Computed values

Compound  Space group  Functional  Average electron effective mass m_e* from G0W0 [mₑ]
BaZrB2O6  R-3c  G0W0@r2SCAN, with spin-orbit coupling where it matters, averaged at 300 K, over all directions  1.377